Simulation summary

Compound	Symmetry	Case	Theory	Result
Na5Er4Si4O16F	No. 82	-	r²SCAN	C16 -8.5 GPa
Mn2OF2	No. 15	-	r²SCAN+U	enthalpy of formation -2.52 eV per atom
Zr2Cu2GeSiAs2	No. 115	-	r²SCAN	mean atomic volume 16.4 Å^3/atom
LaLuV2O8	No. 119	-	HSE	enthalpy of formation -3.11 eV per atom
InSiO3	No. 162	on the lattice of InGeO3	mTASK	directionally averaged hole effective mass (harmonic mean) 1.085 mₑ
HfVF6	C2/m	-	r²SCAN+U	number of electrons in occupied 5d states per Hf atom 1.4; occupied Hf 5d band centre relative to the VBM -7.46 eV; number of electrons in occupied 3d states per V atom 3.4; occupied V 3d band centre relative to the VBM -0.67 eV; number of electrons in occupied 2p states per F atom 5.6; occupied F 2p band centre relative to the VBM -6.53 eV
Cs2Hg2ZnTe4	Ibam	start: HSE06	G0W0@HSE06	lowest direct HSE06+G0W0 bandgap 2.56 eV; G0W0 offset of the lowest direct gap above the band gap (HSE06 starting point) 0.18 eV
Ca2PtAu	No. 38	-	r²SCAN	mean atomic volume 23.9 Å^3/atom